First-principles data

We ran r2SCAN+rVV10 on Pt<sub>2</sub>TeSe [R3m, No. 160] and found that its nearest neighbours (Pt–Se) is 2.46 Å and its nearest neighbours (Pt–Te) is 2.58 Å.
We ran rMS-RPBEl on CoPdNi4 [P2/m] and found that its net moment is 0.87 μB per atom.
We ran r2SCAN+rVV10 shifted to the HSE06 gap on Rb2Cd2SeS2 [C2/m] and found that its refractive index at long wavelengths is 2.13, its electronic permittivity is 4.54, its refractive index at 589 nm is 2.28, its birefringence at long wavelengths is 0.193, its birefringence at 589 nm is 0.267 and its onset of direct absorption at 1 per μm is 2.15 eV.
When PbHfSiO5 [P-1] is calculated with r²SCAN, the net moment is 0.00 μB per atom.